Calculated properties

orthorhombic SrSi2O5 [Cmce], O 1s level by HSE => BE relative to the VBM 528.00 eV
monoclinic CsScV2S7 [C2] by HSE => calculated minimum vertical gap between the valence and conduction bands 2.29 eV, bandgap calculated with spin–orbit coupling (SOC) 2.15 eV
trigonal RbAgRuF6 [P312] by r²SCAN => asymptotic Curie temperature 0.25 K
Hf4TiC5, (100) slab, ~7 Å slab cut parallel to {310} of the cubic parent structure, with Si occupying the outermost C sites by SOGGA => WF 3.83 eV
Mg2PtAg [P4/mmm] by r²SCAN => λ at the reflectance dip 500 nm, dip reflectance 62 %
tetragonal Hf2TiNbN4(100) surface [I-4m2], 8.8 Å slab by MACE-MPA-0 (machine-learned potential) => surface energy 1.25 J/m2
monoclinic SrGaF5 [C2/c], conduction-band electrons by HSE06 + spin-orbit coupling => maximum PF/τ at 300 K 3.1 ×10¹⁰ W/(m K² s), maximum PF/τ at 600 K 8.7 ×10¹⁰ W/(m K² s), maximum PF/τ at 900 K 16 ×10¹⁰ W/(m K² s)
monoclinic SrIn4(010) surface [C2/m], outermost layer SrIn4, subsurface SrIn4 by r²SCAN => WF 3.67 eV